Computed values

PET-OMat-S (machine-learned potential) predicts that In2Ca2SrAs4 in C2/m has a unit cell volume (Z = 2) of 537.2 Å³.
DFT (PBE) predicts that BiCu2BS4 in Ama2 has a volume of the conventional unit cell of 574.7 Å³, a number of atoms in the cell of 32 and a volume per atom of 17.96 Å³.
DFT (PBEsol) gives AlGa2LuO6 in R3 a volume of the conventional unit cell (hexagonal axes) of 303.7 Å³ and a number of atoms in the cell of 30.
SevenNet-0 (machine-learned potential) predicts that nickel thioindate thiospinel has a cell volume (Z = 8) of 1183 Å³ and a volume per atom of 21.13 Å³.
r2SCAN+rVV10 predicts that Ta2HfCuS6 in P63/mcm has a unit-cell volume of 357.2 Å³ and a number of atoms in the cell of 20.
r2SCAN meta-GGA gives beta′-ZnAg in Pm-3m a cell volume V of 31.04 Å³ and a number of atoms in the cell of 2.
DFT (PBEsol) gives ThRhSb2 in P4/nmm a cell volume V of 186.0 Å³, a number of atoms in the cell of 8 and a volume per atom of 23.25 Å³.
SevenNet-0 (machine-learned potential) predicts that Ba3TiO5 in I4/mcm has a unit cell volume of 661.1 Å³ and a number of atoms in the cell of 36.
N12 gives Ag2Ba2Se3 in C2/m a cell volume V of 779.3 Å³ and a number of atoms in the cell of 28.
r2SCAN meta-GGA predicts that MnTa2Mg in P4/nmm has a cell volume of 1380 Å³ and a number of formula units Z of 20.
MS-PBEl gives AlNiGe in F-43m a unit cell volume (12 atoms) of 175.7 Å³ and a volume per atom of 14.64 Å³.
r2SCAN+rVV10 gives CuSrP in P63/mmc a unit-cell volume (6 atoms) of 122.6 Å³.